First-principles data

LaCoTe (#216) by SevenNet-0 (machine-learned potential) => cell volume 281.2 Å³, number of formula units Z 4
Si-III by DFT (LDA) => cell volume 287.8 Å³, number of atoms in the cell 16
Bi$_7$Cu$_{11}$Sb$_5$S$_{23}$ (#6) by DFT (r2SCAN) => cell volume (Z = 1) 1027 Å³
Al by DFT-PBEsol => cell volume 64.90 Å³, number of atoms in the cell 4
Ge$_3$P$_4$ (#159) by DFT-PBEsol => cell volume (28 atoms) 600.8 Å³, volume per atom 21.46 Å³
ZrSnTe (#129) by OFR2 => cell volume (Z = 2) 143.6 Å³
V$_2$Au (#12) by DFT-PBEsol => cell volume (Z = 4) 171.7 Å³
Sr$_2$ZnN$_2$ (#69) by DFT-PBEsol (remark: doubtful: it relaxed to a cell whose proportions differ from the given one's by over 8%) => cell volume 372.2 Å³, number of atoms in the cell 20
MoSSe (#156) by PBE+D3(BJ) => cell volume 221.1 Å³, number of formula units Z 4, volume per atom 18.42 Å³
C$_{18}$H$_9$BBrF$_2$N$_3$ (#2) by r2SCAN+rVV10 => cell volume 708.6 Å³, number of atoms in the cell 68
ZrIr$_3$Ge$_4$ (#6) by DFT-PBEsol => cell volume (8 atoms) 131.5 Å³
ordered FeGe$_{0.25}$Si$_{0.75}$ (#146) by MACE-MPA-0 (machine-learned potential) => cell volume (hexagonal axes, 24 atoms) 269.5 Å³
BaAg$_2$Te$_2$ (#139) by revTPSS => cell volume 284.0 Å³, number of atoms in the cell 10, volume per atom 28.40 Å³
RhCu$_4$Zn$_5$ (#123) by DFT-PBEsol => cell volume 124.8 Å³, number of atoms in the cell 10
AgP$_3$O$_6$ (#10) by DFT (r2SCAN) => cell volume (10 atoms) 143.7 Å³, volume per atom 14.37 Å³
CeYTe6 (Amm2) by r2SCAN+rVV10 => cell volume (16 atoms) 490.6 Å³
AuPS$_4$ (#132) by DFT-PBE => cell volume 504.2 Å³, number of atoms in the cell 12, volume per atom 42.02 Å³
MgNi$_2$P (#62) by MACE-MPA-0 (machine-learned potential) => cell volume (16 atoms) 207.2 Å³
Rh$_2$SiAsPTe (#4) by HSEsol => cell volume (Z = 2) 205.1 Å³, volume per atom 17.09 Å³
Fr$_7$Fe$_2$Cl$_{11}$ (#12) by r2SCAN+U+rVV10 => cell volume (Z = 2) 1316 Å³
Zr5Os (Pmmn) by r2SCAN+rVV10 => cell volume 251.9 Å³, number of atoms in the cell 12
RbLu$_2$CuSe$_3$S (#63) by DFT (r2SCAN) => cell volume (Z = 4) 783.7 Å³, volume per atom 24.49 Å³
defect chalcopyrite ZnGa$_2$S$_4$ by DFT (LDA) => cell volume 275.4 Å³, number of formula units Z 2, volume per atom 19.67 Å³
PtTe (#166) by B3LYP => cell volume (hexagonal axes) 302.8 Å³, number of formula units Z 6
NbOBr$_2$ (#5) by HSE06+D3(BJ) => cell volume 352.0 Å³, number of formula units Z 4
Ge$_{13}$Sn$_3$ (#160) by DFT (r2SCAN) => cell volume (hexagonal axes) 1204 Å³, number of formula units Z 3, volume per atom 25.09 Å³
L12 Pt$_3$Zn (#221) by DFT-PBEsol => cell volume 58.06 Å³, number of atoms in the cell 4
MgBe$_2$As$_2$ (#164) by r2SCAN+D4 => cell volume 78.43 Å³, number of formula units Z 1, volume per atom 15.69 Å³
TiTa$_2$Al (#123) by DFT-PBE => cell volume 68.74 Å³, number of formula units Z 1, volume per atom 17.18 Å³
Y$_6$PTe$_3$Se$_2$ (#12) by r2SCAN+rVV10 => cell volume 627.1 Å³, number of atoms in the cell 24
RhAs (Pnma) by hybrid DFT (HSE06) => cell volume 122.2 Å³, number of atoms in the cell 8
CuNiO$_2$ (#12) by hybrid DFT (HSE06) => cell volume (Z = 2) 76.88 Å³, volume per atom 9.610 Å³